According to DFT (r2SCAN), AcNbO4 [I41/a, #88] has a m_h* (ab plane) of 2.6 m_0 and a hole mass parallel to the c-axis of 8.5 m_0.